Calculated properties

Crystal & Symmetry & Functional & Largest spin magnetic moment in an atom-centered sphere [μ_B] \\
\hline
MgMnInCl$_{5}$ & #15 & r²SCAN+U+rVV10 & 4.34 \\
Ta$_{6}$FeSn$_{2}$ & #189 & r²SCAN & 0.69 \\